Simulation summary

Crystal; Space group; System; Method; Remark; Result
MnZnF4; #9; -; HSE06 hybrid DFT; -; computed direct gap E_g^dir 4.82 eV
MnFe3; P4/mmm; -; DFT (PBEsol); -; magnetization M 1.79 Bohr magnetons per atom
SmK3As2S8; #15; -; revTPSS; -; "a 10.499 Å; b lattice parameter 19.241 Å; lattice parameter c 9.065 Å; β 117.88 °"
Ir2Ta; #181; -; r2SCAN meta-GGA; -; atomic volume 15.7 A^3/atom
La2BC; #12; -; r2SCAN meta-GGA; -; "shear modulus G 18 GPa; Young's modulus (Y) 48 GPa"
Nb2Mn3Pt; R-3m; Zn substituting for Pt, 1 in 4; mBEEF; doubtful: it includes the strain energy of another functional's geometry; substitution energy 1.40 eV
Sc4SiS2; Cmcm; -; r2SCAN meta-GGA; -; magnetization M 0.00 Bohr magnetons per atom
In2Ti4C; #141; -; DFT (PBEsol); -; atomic volume 15.9 A^3/atom
Cr2SbS2; #11; -; r2SCAN meta-GGA; -; "11 component of the elastic stiffness tensor in Voigt notation 73.6 GPa; 12 component of the elastic stiffness tensor in Voigt notation 12.3 GPa; 13 component of the elastic stiffness tensor in Voigt notation 18.7 GPa; 22 component of the elastic stiffness tensor in Voigt notation 91.0 GPa; 23 component of the elastic stiffness tensor in Voigt notation 39.3 GPa; 33 component of the elastic stiffness tensor in Voigt notation 77.6 GPa"
Ga3Ni4Ta; #166; -; r2SCAN meta-GGA; -; "shear modulus G 54.9 GPa; Young's modulus (Y) 150 GPa; Poisson's coefficient ν 0.37; density 10.3 g/cm3; bulk modulus (K) 186 GPa; A_U 1.5"
Mn2TmCaC2; #115; -; r2SCAN meta-GGA; 4f moments left out; "maximum local moment m_max 2.92 μB; magnetization 0.00 T; absolute value of the spin polarization at E_F 0.00 %; energetic preference for ferromagnetism over the lowest-lying alternative ordering -180 meV per magnetic atom"
CrLiRb2S4; #70; -; r2SCAN + SOC; -; spin magnetization 0.06 T
ZnIr2CoSc4; #166; -; r2SCAN meta-GGA; -; magnetization M 0.00 Bohr magnetons per atom
LaY5Rh6; Immm; -; r2SCAN meta-GGA; -; "closest Y–Rh contact distance 2.91 Å; closest La–Rh contact distance 3.01 Å"
CoK2Te2; #72; alternating spin-up and spin-down (010) planes; HSE06 hybrid DFT; -; magnetization M 0.00 Bohr magnetons per atom
InP/In0.875Ga0.125As0.375P0.625 heterojunction grown on InP(110); -; -; HSE06 + SOC; -; "E_c(second layer) - E_c(first layer) -0.170 eV; E_v(first layer) - E_v(second layer) -0.220 eV; computed energy gap of the first layer 1.384 eV; computed energy gap of the second layer 0.994 eV"
OsPr2LiO6; #14; -; r2SCAN meta-GGA; -; "single-axis rms displacement u_rms (Li, 298 K) 0.121 Å; single-axis rms displacement u_rms (Pr, 298 K) 0.075 Å; single-axis rms displacement u_rms (Os, 298 K) 0.060 Å; single-axis rms displacement u_rms (O, 298 K) 0.083 Å"
AgRb2SbS4; #14; -; r2SCAN+rVV10; -; "average atomic basin volume of rubidium from Bader analysis 27.3 Å3; average atomic basin volume of silver from Bader analysis 23.7 Å3; average atomic basin volume of antimony from Bader analysis 18.9 Å3; average atomic basin volume of sulfur from Bader analysis 32.4 Å3"
ScF3; Pm-3m; Zr on Sc's site; r2SCAN with HSE06 band edges; -; spectral width of the emission at T = 300 K (h⁺ capture, initial q = 0) 0.74 eV
Pu3BiRb4Se8; #166; -; r2SCAN+rVV10; -; electron eff. mass (ab plane) 14 m_0
HfSnO4; I-4m2; +1.6% biaxial strain in the (110) plane; DFT (PBEsol); without LO-TO splitting; highest Γ-point phonon frequency 706 1/cm
Ruddlesden–Popper bilayer strontium ruthenate; #68; T/K = 300; r2SCAN meta-GGA; -; "median MFP of heat-carrying phonons 1.7 nm; κ-weighted median phonon speed 2.2 km s⁻¹; τ_median of heat-conducting phonons 0.85 ps"
Y3InP; Pnma; -; r2SCAN+rVV10; -; compression modulus 64 GPa
Zn2NF; Pna21; -; r2SCAN meta-GGA; -; "hole effective mass along the a axis 2.0 m_0; b-axis hole mass m_h,b 8.1 m_0; hole effective mass along c 8.2 m_0"
Al2InScCu4S4Se4; #5; -; r2SCAN meta-GGA; -; m_h* (harmonic average over directions) 0.917 m_0
Ta2Co2GaSb; I-42d; -; r2SCAN meta-GGA; -; effective mass of electrons 1.40 m_0
Na2ZnP2O7; P42/mnm; -; r2SCAN meta-GGA; -; "linear strain along a (%) per 1% increase in volume 0.27; axial strain ε_c (%) at a volume strain of 1% 0.47"
CuAu2Zn8; C2/m; -; r2SCAN meta-GGA; -; "ε_2 at 0.5 eV excluding the intraband (Drude) term 93; ε_2 at 0.75 eV excluding the intraband (Drude) term 59; ε_2 at 1 eV excluding the intraband (Drude) term 41; ε_2 at 1.25 eV excluding the intraband (Drude) term 28; ε_2 at 1.5 eV excluding the intraband (Drude) term 19; ε_2 at 2 eV excluding the intraband (Drude) term 12"
Ima2 Ba2In2O5(100) on Fm-3m CsF(100); -; -; r2SCAN+rVV10; -; minimum interfacial distance 2.13 Å
Ta4C3; #12; -; Eliashberg theory (on r2SCAN's linear response, with PBEsol's spin-orbit correction); -; "Sommerfeld coefficient γ (r2SCAN, SOC-corrected where applicable) 8.68 mJ/(mol K²); T_c (anisotropic Eliashberg, r2SCAN, any SOC correction included) 1.6 K; total EPC strength 0.48; superconducting critical temperature T_c from the isotropic Eliashberg equations 1.4 K; clean-limit λ_L (r2SCAN, SOC-corrected where applicable) 58 nm; clean-limit coherence length 319 nm"
C12H10Br3N2Sb; P-1; -; HSE06 hybrid DFT; -; computed bandgap 2.46 eV
Bi2GdO4Cl; #123; -; r2SCAN meta-GGA; -; "closest Bi–O contact distance 2.23 Å; closest Gd–O contact distance 2.40 Å; closest Bi–Cl contact distance 3.40 Å"